First-principles data

Rb2AgGaAs2 in Ibam, no. 72 by r2SCAN+rVV10 -> unit cell volume 643.0 Å³, number of atoms in the cell 24, volume per atom 26.79 Å³
Ba2TeSe in R-3m, no. 166 by r2SCAN+rVV10 -> unit cell volume (hexagonal axes) 473.8 Å³, number of formula units Z 3
Ga4AlAs2Bi3 in Imm2, no. 44 by DFT (PBEsol) -> volume of the conventional unit cell 556.2 Å³, number of formula units Z 2
CdHg5S2Se2Te2 in C2, no. 5 by PET-OMat-S (machine-learned potential) -> unit cell volume (24 atoms) 750.9 Å³